DFT results

We ran LDA on monoclinic ordered W0.5Mo0.5Si2 (#12) and found that its unit cell volume (12 atoms) is 158.4 Å³ and its volume per atom is 13.20 Å³.
When tetragonal TiV5As2 (#115) is calculated with PBEsol, the unit cell volume (Z = 1) is 105.0 Å³ and the volume per atom is 13.13 Å³.
When monoclinic ordered Hf0.25Ti0.75S2 (#8) is calculated with SevenNet-l3i5 (machine-learned potential), the unit cell volume is 498.0 Å³ and the number of atoms in the cell is 24.
We ran r²SCAN+SOC on tetragonal Au4SnSb (#123) and found that its unit cell volume (Z = 1) is 121.1 Å³.
We ran WC on tetragonal MgAg2SiTe4 (#82) and found that its unit cell volume (Z = 2) is 499.7 Å³.
When orthorhombic SrSn (#63) is calculated with r²SCAN+rVV10, the unit cell volume is 274.6 Å³, the number of formula units Z is 4 and the volume per atom is 34.33 Å³.
When Pd5SiP (P4/mmm) is calculated with BLYP, the unit cell volume is 111.5 Å³ and the number of atoms in the cell is 7.
When monoclinic PbNbP2O8 (#12) is calculated with SevenNet-0 (machine-learned potential), the unit cell volume is 348.4 Å³ and the number of formula units Z is 2.
When trigonal Sc2TiN3 (#164) is calculated with PBEsol, the unit cell volume (Z = 1) is 62.68 Å³.
When trigonal InGa2N2As (#156) is calculated with PBEsol, the unit cell volume (6 atoms) is 96.89 Å³ and the volume per atom is 16.15 Å³.
We ran r2SCAN on tetragonal MnNbPt2 (#123) and found that its unit cell volume is 60.89 Å³ and its number of formula units Z is 1.
We ran r2SCAN on monoclinic NaYO2 (#15) and found that its unit cell volume (Z = 8) is 434.9 Å³.
When trigonal ZrSSe (#156) is calculated with GFN1-xTB (tight binding) (remark: doubtful: it relaxed to a cell whose proportions differ from the given one's by over 8%), the unit cell volume (3 atoms) is 68.96 Å³.
When In2AsP (P4/mmm) is calculated with GFN1-xTB (tight binding), the unit cell volume (4 atoms) is 78.29 Å³.
When ScAu4Zn3 (P4/mmm) is calculated with r2SCAN, the unit cell volume is 132.6 Å³ and the number of atoms in the cell is 8.
We ran r2SCAN on orthorhombic YIrB4 (#55) and found that its unit cell volume (Z = 4) is 246.0 Å³ and its volume per atom is 10.25 Å³.
We ran PBEsol on orthorhombic LaAuAl (#62) and found that its unit cell volume (12 atoms) is 266.3 Å³ and its volume per atom is 22.19 Å³.
When rhombohedral Zn7Se6Te (#160) is calculated with r2SCAN, the unit cell volume (hexagonal axes) is 988.3 Å³ and the number of atoms in the cell is 42.
We ran EAM (force field) on orthorhombic CoFe (#74) and found that its unit cell volume (Z = 4) is 90.85 Å³.
When orthorhombic Ga4AlP5 (#44) is calculated with r²SCAN+D3(BJ), the unit cell volume is 401.1 Å³, the number of formula units Z is 2 and the volume per atom is 20.05 Å³.
When monoclinic BaV2Sb2 (#12) is calculated with r2SCAN, the unit cell volume is 546.8 Å³, the number of formula units Z is 4 and the volume per atom is 27.34 Å³.
When GaAl2Bi3 (P3m1) is calculated with optPBE-vdW, the unit cell volume is 403.9 Å³ and the number of formula units Z is 2.
We ran r2SCAN on orthorhombic TbV2Fe10 (#71) and found that its unit cell volume (Z = 2) is 349.2 Å³.
When monoclinic Ba4SrAu2S7O (#8) is calculated with MACE-MPA-0 (machine-learned potential), the unit cell volume (Z = 2) is 811.4 Å³.
When tetragonal CsHBr2 (#140) is calculated with MACE-MPA-0 (machine-learned potential), the unit cell volume (Z = 4) is 579.1 Å³.
When orthorhombic BaSrAuSi3 (#69) is calculated with r2SCAN, the unit cell volume (Z = 8) is 1200 Å³.
When monoclinic As4SeS4 (#15) is calculated with r²SCAN+rVV10, the unit cell volume (Z = 4) is 944.6 Å³.
We ran PBEsol on cubic Mg3NH3 (#221) and found that its unit cell volume is 73.53 Å³ and its number of formula units Z is 1.
When orthorhombic Ca3AsSb (#25) is calculated with PET-OMAD-S (machine-learned potential), the unit cell volume is 175.7 Å³ and the number of formula units Z is 1.
We ran PBEsol on L10 TaIr and found that its unit cell volume is 31.23 Å³ and its number of atoms in the cell is 2.
When rhombohedral Ta2VMo3 (#166) is calculated with r²SCAN+SOC, the unit cell volume (hexagonal axes) is 295.7 Å³, the number of formula units Z is 3 and the volume per atom is 16.43 Å³.
When NiAs-type VP (P63/mmc) is calculated with PBEsol, the unit cell volume (4 atoms) is 51.48 Å³.